Simulation summary

Crystal, Space group, Method, Valence-band separation Ev1 − Ev2 within the VBM spin channel [eV]
MnTl2SiPo4, I-42m, r2SCAN+rVV10, 0.22
Cm2BrCl5, Pm, r2SCAN+rVV10, 0.01
Ag3OsBr2F6, C2/m, r2SCAN, 0.00
Li5Co2MnO8, P1, r2SCAN+U, 0.00